formula  space group  system  functional  remark  result
alpha-Al2O3  R-3c  Ti on Al's site  HSE06  -  zero-phonon line for electron capture in charge state +1 4.07 eV; relaxation energy for electron capture in charge state +1 1.31 eV; average vibrational quantum for electron capture by a centre of charge +1 98 meV; lower bound on the Huang–Rhys factor S for electron capture in charge state +1 13.3; classical nonradiative multiphonon (NMP) barrier for electron capture in charge state +1 1.46 eV; luminescence band maximum for radiative capture of an electron by the defect with charge +1 2.76 eV
AgSnO(PO₄)  #15  Ag vacancy  r²SCAN with HSE06 band edges  further charges may be stable  zero-phonon line for electron capture in charge state 0 1.91 eV; relaxation energy for electron capture in charge state 0 0.97 eV; average vibrational quantum for electron capture by a centre of charge 0 63 meV; lower bound on the Huang–Rhys factor S for electron capture in charge state 0 15.4; classical nonradiative multiphonon (NMP) barrier for electron capture in charge state 0 0.23 eV; luminescence band maximum for radiative capture of an electron by the defect with charge 0 0.94 eV
Ca₆SnO₈  #225  Li atom occupying a Ca lattice site  r²SCAN with HSE06 band edges  -  zero-phonon line for electron capture in charge state 0 3.81 eV; relaxation energy for electron capture in charge state 0 0.91 eV; average vibrational quantum for electron capture by a centre of charge 0 53 meV; lower bound on the Huang–Rhys factor S for electron capture in charge state 0 17.2; classical nonradiative multiphonon (NMP) barrier for electron capture in charge state 0 2.31 eV; luminescence band maximum for radiative capture of an electron by the defect with charge 0 2.90 eV
ZrP₂O₇  #58  N atom occupying an O lattice site, site 2c at 0 0.5 0  r²SCAN with HSE06 band edges  The perfect crystal gains by a distortion that a defect or a carrier set off in another calculation, so it is probably unstable at 0 K, and these numbers are for the undistorted form  zero-phonon line for electron capture in charge state 0 3.86 eV; relaxation energy for electron capture in charge state 0 1.41 eV; average vibrational quantum for electron capture by a centre of charge 0 100 meV; lower bound on the Huang–Rhys factor S for electron capture in charge state 0 14.1; classical nonradiative multiphonon (NMP) barrier for electron capture in charge state 0 1.06 eV; luminescence band maximum for radiative capture of an electron by the defect with charge 0 2.45 eV